DFT results

crystal, symmetry, method, result
ClHgIIn₂, "C2/m, no. 12", r²SCAN+rVV10, volume of the conventional unit cell (20 atoms) 643.2 Å³; volume per atom 32.16 Å³
Cd2GeSiN4, I-4, PET-OMAD-S (machine-learned potential), volume of the conventional unit cell (16 atoms) 197.7 Å³
AgHfTi, "P4/nmm, no. 129", r²SCAN+SOC, volume of the conventional unit cell 112.2 Å³; number of formula units Z 2
YNi4Cd, F-43m, PBEsol, volume of the conventional unit cell (Z = 4) 332.4 Å³
SnGeSiN4, P21/m, LDA, volume of the conventional unit cell (14 atoms) 179.1 Å³
galena (PbS), Fm-3m, AM05, volume of the conventional unit cell 211.8 Å³; number of atoms in the cell 8; volume per atom 26.47 Å³
F₆K₂Pt, "P3̄m1, no. 164", PBEsol, volume of the conventional unit cell (Z = 1) 133.1 Å³; volume per atom 14.79 Å³
AlMo₂O₈Rb, "C2/m, no. 12", r2SCAN, volume of the conventional unit cell 407.3 Å³; number of formula units Z 2
GeNi₂Si, "Pmc2₁, no. 26", PBE, volume of the conventional unit cell 103.9 Å³; number of atoms in the cell 8
GeSeTeY₃, "C2, no. 5", SevenNet-l3i5 (machine-learned potential), volume of the conventional unit cell 320.2 Å³; number of formula units Z 2
Ag₃BiMg₂O₆, "C2/m, no. 12", r²SCAN-L, volume of the conventional unit cell 327.8 Å³; number of atoms in the cell 24
InGaCm₂O₆, "P2₁/c, no. 14", r2SCAN, volume of the conventional unit cell 250.8 Å³; number of atoms in the cell 20
Au₂Pd₉W, "I4/mmm, no. 139", MACE-MPA-0 (machine-learned potential), volume of the conventional unit cell (Z = 4) 757.8 Å³
CaNb₂S₆, "P1, no. 1", r2SCAN, volume of the conventional unit cell (Z = 6) 1183 Å³
NbZr, "Fd3̄m, no. 227", AM05, volume of the conventional unit cell (Z = 8) 312.3 Å³; volume per atom 19.52 Å³
Ni2In-type F₂Sr, -, r²SCAN+rVV10, volume of the conventional unit cell (Z = 2) 82.26 Å³; volume per atom 13.71 Å³
Co₃Cr₂, "I4/mmm, no. 139", SevenNet-l3i5 (machine-learned potential), volume of the conventional unit cell 107.3 Å³; number of formula units Z 2; volume per atom 10.73 Å³
Ca₂O₆SmTa, "P2₁, no. 4", r2SCAN, volume of the conventional unit cell (20 atoms) 265.2 Å³
Al₂CF₂, "P3̄m1, no. 164", r2SCAN, volume of the conventional unit cell (5 atoms) 53.24 Å³; volume per atom 10.65 Å³
S₇SeSn₄, "P3m1, no. 156", r²SCAN+D3(BJ), volume of the conventional unit cell (12 atoms) 281.4 Å³
Cu₅LiSi₂, "P2₁/m, no. 11", r2SCAN, volume of the conventional unit cell (Z = 2) 187.2 Å³; volume per atom 11.70 Å³
Ge₅P₈Si, "Pm, no. 6", revTPSS, volume of the conventional unit cell (14 atoms) 319.2 Å³
NbVO4, Cmmm, r2SCAN, volume of the conventional unit cell 132.4 Å³; number of atoms in the cell 12; volume per atom 11.03 Å³
YAG (Y3Al5O12), Ia-3d, r²SCAN+D4, volume of the conventional unit cell 1720 Å³; number of formula units Z 8